Computed values

GaCa6Si2 in Immm / DFT-r2SCAN / plasma frequency 2.04 eV / rms Fermi velocity 3.09 ×10⁵ m/s / resistivity times mean free path 52.2 ×10⁻¹⁶ Ω m² / lowest plasma frequency 1.08 eV / highest plasma frequency 3.18 eV / resistivity times mean free path along best axis 32.2 ×10⁻¹⁶ Ω m²
YLaAsSe in R3m / r2SCAN+rVV10 / plasma frequency 4.34 eV / rms Fermi velocity 7.19 ×10⁵ m/s / resistivity times mean free path 19.5 ×10⁻¹⁶ Ω m² / lowest plasma frequency 4.29 eV / highest plasma frequency 4.45 eV / resistivity times mean free path along best axis 18.1 ×10⁻¹⁶ Ω m²
GaPd2 in Pnma / DFT-r2SCAN / plasma frequency 4.73 eV / rms Fermi velocity 5.56 ×10⁵ m/s / resistivity times mean free path 13.3 ×10⁻¹⁶ Ω m² / lowest plasma frequency 3.48 eV / highest plasma frequency 5.47 eV / resistivity times mean free path along best axis 11.1 ×10⁻¹⁶ Ω m²
SrNi in Cmcm / DFT-r2SCAN / plasma frequency 2.99 eV / rms Fermi velocity 3.93 ×10⁵ m/s / resistivity times mean free path 23.0 ×10⁻¹⁶ Ω m² / lowest plasma frequency 2.41 eV / highest plasma frequency 3.59 eV / resistivity times mean free path along best axis 14.3 ×10⁻¹⁶ Ω m²